DFT results

Ba8Sr6Ir (R-3) | DFT-r2SCAN | elastic constant (C15): 3.0 GPa
C18H16CoN6O2S2 (P-1) | r²SCAN+rVV10 | elastic constant (C24): 2.4 GPa | elastic constant (C25): 2.3 GPa | elastic constant (C26): 1.0 GPa | elastic constant (C34): 1.1 GPa | elastic constant (C35): 3.6 GPa | elastic constant (C36): -0.4 GPa
YCl4 (C2/m) | r²SCAN+rVV10 | elastic constant (C11): 29.2 GPa | elastic constant (C12): 15.6 GPa | elastic constant (C13): 7.0 GPa | elastic constant (C22): 23.3 GPa | elastic constant (C23): 7.3 GPa | elastic constant (C33): 6.0 GPa
VRhSn (F-43m) | DFT-r2SCAN | elastic constant (C11): 231 GPa | elastic constant (C12): 128 GPa | elastic constant (C44): 50.7 GPa
La4Pd12Sn (Im-3m) | DFT-r2SCAN | elastic constant (C11): 149 GPa | elastic constant (C12): 104 GPa | elastic constant (C44): 17.1 GPa
LaMgFeSnO6 (Pc) | r²SCAN+U | elastic constant (C11): 290 GPa | elastic constant (C12): 128 GPa | elastic constant (C13): 116 GPa | elastic constant (C22): 302 GPa | elastic constant (C23): 113 GPa | elastic constant (C33): 256 GPa
Ho3(SeO3)4F (P6_3mc) | DFT-r2SCAN | elastic constant (C11): 105 GPa | elastic constant (C12): 38.5 GPa | elastic constant (C13): 32.2 GPa | elastic constant (C33): 111 GPa | elastic constant (C44): 32.7 GPa
HfZrSe4 (C2/m) | r²SCAN+rVV10 | elastic constant (C46): -6.1 GPa
potassium hexaiodotechnetate(IV) (P2_1/c) | r²SCAN+rVV10 | elastic constant (C44): 9.4 GPa | elastic constant (C55): 8.4 GPa | elastic constant (C66): 4.3 GPa | elastic constant (C15): 1.2 GPa | elastic constant (C25): 0.7 GPa | elastic constant (C35): -1.4 GPa
La2RhAl (Amm2) | DFT-r2SCAN | elastic constant (C44): 30.9 GPa | elastic constant (C55): 10.6 GPa | elastic constant (C66): 14.3 GPa
NbMoS4 (P-6m2) | r²SCAN+rVV10 | elastic constant (C11): 210 GPa | elastic constant (C12): 66.6 GPa | elastic constant (C13): 13.6 GPa | elastic constant (C33): 42.5 GPa | elastic constant (C44): 13.2 GPa
TiP2S6 (Fdd2) | r²SCAN+rVV10 | elastic constant (C11): 17.7 GPa | elastic constant (C12): 9.4 GPa | elastic constant (C13): 3.3 GPa | elastic constant (C22): 23.6 GPa | elastic constant (C23): 15.5 GPa | elastic constant (C33): 57.6 GPa
YAg2CuF8 (P-1) | DFT-r2SCAN | elastic constant (C11): 106 GPa | elastic constant (C12): 56.6 GPa | elastic constant (C13): 66.0 GPa | elastic constant (C22): 110 GPa | elastic constant (C23): 62.7 GPa | elastic constant (C33): 104 GPa
RuIr3Ga4 (Pmmm) | DFT-r2SCAN | elastic constant (C11): 387 GPa | elastic constant (C12): 171 GPa | elastic constant (C13): 168 GPa | elastic constant (C22): 372 GPa | elastic constant (C23): 191 GPa | elastic constant (C33): 367 GPa
Y2MnRh3Ge4 (P-4m2) | DFT-r2SCAN | elastic constant (C11): 172 GPa | elastic constant (C12): 96.6 GPa | elastic constant (C13): 116 GPa | elastic constant (C33): 192 GPa | elastic constant (C44): 50.7 GPa | elastic constant (C66): 32.4 GPa
SrIrZn2Ga (P4/mmm) | DFT-r2SCAN | elastic constant (C11): 225 GPa | elastic constant (C12): 5.6 GPa | elastic constant (C13): 7.0 GPa | elastic constant (C33): 268 GPa | elastic constant (C44): 2.1 GPa | elastic constant (C66): 4.2 GPa
lanthanum hafnium oxynitride (I2_12_12_1) | DFT-r2SCAN | elastic constant (C11): 387 GPa | elastic constant (C12): 119 GPa | elastic constant (C13): 124 GPa | elastic constant (C22): 319 GPa | elastic constant (C23): 88.5 GPa | elastic constant (C33): 315 GPa
Y2FeNiAl4 (Amm2) | DFT-r2SCAN | elastic constant (C44): 48.5 GPa | elastic constant (C55): 56.5 GPa | elastic constant (C66): 91.2 GPa
C5H6N2S (C2/c) | r²SCAN+rVV10 | elastic constant (C44): 4.7 GPa | elastic constant (C55): 10.3 GPa | elastic constant (C66): 7.7 GPa | elastic constant (C15): -1.8 GPa | elastic constant (C25): -3.9 GPa | elastic constant (C35): 10.7 GPa
Ti4Mn3Ir (Pmmm) | DFT-r2SCAN | elastic constant (C44): 99.8 GPa | elastic constant (C55): 67.6 GPa | elastic constant (C66): 70.8 GPa
La4Mg3Ge (P4/mmm) | DFT-r2SCAN | elastic constant (C11): 64.5 GPa | elastic constant (C12): 31.9 GPa | elastic constant (C13): 29.2 GPa | elastic constant (C33): 47.0 GPa | elastic constant (C44): 24.5 GPa | elastic constant (C66): 34.7 GPa
Cu3Ag (C2/m) | DFT-r2SCAN | elastic constant (C46): 4.6 GPa
C22H24Cd2N10O12S2 (P-1) | r²SCAN+rVV10 | elastic constant (C44): 7.6 GPa | elastic constant (C55): 3.8 GPa | elastic constant (C66): 9.6 GPa | elastic constant (C14): 0.2 GPa | elastic constant (C15): -0.8 GPa | elastic constant (C16): -1.8 GPa
RuAsSe (P2_1/c) | DFT-r2SCAN | elastic constant (C44): 91.6 GPa | elastic constant (C55): 86.9 GPa | elastic constant (C66): 105 GPa | elastic constant (C15): 14.8 GPa | elastic constant (C25): -15.9 GPa | elastic constant (C35): -21.5 GPa